DFT results

r2SCAN meta-GGA gives KPt6AgB2 in P6/mmm a unit cell volume (Z = 1) of 151.2 Å³.
rev-vdW-DF2 predicts that Sb2TeSe2 in R3m, rhombohedral has a conventional cell volume (hexagonal axes) of 435.0 Å³ and a number of atoms in the cell of 15.
r2SCAN meta-GGA predicts that Mg6ZnInGa in P-62c, hexagonal has a volume of the unit cell (18 atoms) of 367.8 Å³ and a volume per atom of 20.43 Å³.
r2SCAN+D3(BJ) gives Zr2TiS4Se2 in Cm, monoclinic a unit cell volume of 404.4 Å³ and a number of formula units Z of 2.
r2SCAN+rVV10 predicts that NaTaTe2 in P31m has a unit-cell volume of 311.0 Å³, a number of atoms in the cell of 12 and a volume per atom of 25.92 Å³.
DFT (PBEsol) gives Sr3SnGe5P6 in Cm, monoclinic a volume of the conventional unit cell of 664.6 Å³ and a number of atoms in the cell of 30.
DFT (PBE) predicts that diiridium trisulfide in Pbcn, orthorhombic has a unit-cell volume of 320.0 Å³, a number of atoms in the cell of 20 and a volume per atom of 16.00 Å³.
DFT (PBEsol) predicts that TaNb3N4 in C2, monoclinic has a unit cell volume (16 atoms) of 170.4 Å³.
PET-OMAD-S (machine-learned potential) gives α-CdSO4 in Pmn21 a unit-cell volume of 147.9 Å³ and a number of formula units Z of 2.
r2SCAN meta-GGA predicts that InB2N2P in I-4m2, tetragonal has a unit cell volume of 129.6 Å³ and a number of formula units Z of 2.
r2SCAN meta-GGA predicts that MgGa2O2 in P-3m1, trigonal has a unit cell volume of 67.80 Å³ and a number of formula units Z of 1.
r2SCAN meta-GGA predicts that platinum monosilicide in Cmcm, orthorhombic has a conventional cell volume of 128.6 Å³, a number of atoms in the cell of 8 and a volume per atom of 16.08 Å³.
DFT (PBE) gives Sn5ZnSe6 in R3, rhombohedral a conventional cell volume (hexagonal axes) of 1189 Å³ and a number of formula units Z of 3.
DFT (PBEsol) predicts that Al2InGaTe3Se in Immm has a unit cell volume of 391.5 Å³ and a number of atoms in the cell of 16.
r2SCAN+rVV10 predicts that vanadium(III) oxyfluoride in P21/c, monoclinic has a unit cell volume of 119.8 Å³ and a number of formula units Z of 4.
r2SCAN meta-GGA predicts that MgCu2SiS2Se2 in Fmm2, orthorhombic has a cell volume of 644.4 Å³, a number of atoms in the cell of 32 and a volume per atom of 20.14 Å³.
DFT (PBE) gives Na5LiS6 in Amm2, orthorhombic a volume of the conventional unit cell of 527.5 Å³ and a number of atoms in the cell of 24.
DFT (PBEsol) gives M'-yttrium orthotantalate a unit cell volume (Z = 2) of 144.9 Å³ and a volume per atom of 12.08 Å³.
DFT (PBEsol) predicts that ε-dititanium nitride in P42/mnm, tetragonal has a conventional cell volume (Z = 2) of 72.18 Å³ and a volume per atom of 12.03 Å³.
GFN1-xTB (tight binding) gives Si2GeSn in P-4m2 a volume of the conventional unit cell of 99.77 Å³, a number of formula units Z of 1 and a volume per atom of 24.94 Å³.
r2SCAN+D3(BJ) predicts that 1T-platinum(IV) selenide has a cell volume V (Z = 1) of 62.81 Å³.
r2SCAN+rVV10 predicts that Sc4AsTe3 in P63/mmc has a cell volume (16 atoms) of 382.9 Å³.
MACE-MPA-0 (machine-learned potential) gives LiZn2AlO4 in I-42m a unit-cell volume (16 atoms) of 183.2 Å³.
r2SCAN+D3(BJ)-ATM predicts that ZnRh2O4 in Fd-3m has a volume of the unit cell (56 atoms) of 615.2 Å³.
r2SCAN meta-GGA predicts that Hf3ZrAu6In6 in I-42m, tetragonal has a unit cell volume of 634.9 Å³ and a number of formula units Z of 2.
SOGGA11 predicts that La2NiSn in R3m, rhombohedral (remark: doubtful: the cell isn't fully relaxed) has a cell volume (hexagonal axes, 12 atoms) of 296.5 Å³.
optB88-vdW gives TaNb2Ti2N5 in P3m1, trigonal a cell volume (10 atoms) of 105.1 Å³ and a volume per atom of 10.51 Å³.
HSE06 hybrid DFT gives RuPt in Pmmn a cell volume V (4 atoms) of 56.58 Å³.
r2SCAN meta-GGA predicts that Mn6CN2 in P-31m, trigonal (remark: doubtful) has a cell volume V (Z = 1) of 90.65 Å³.
HSE06+D3 predicts that Fe8O9(OH)6 in C2, monoclinic has a cell volume V of 516.8 Å³, a number of formula units Z of 2 and a volume per atom of 8.910 Å³.
DFT (PBEsol) predicts that MnAu4Mg3 in I4/mmm, tetragonal has a unit cell volume (Z = 2) of 268.2 Å³.
DFT (PBEsol) gives Ag2MgGeS2Se2 in Fmm2, orthorhombic a unit-cell volume of 750.9 Å³ and a number of formula units Z of 4.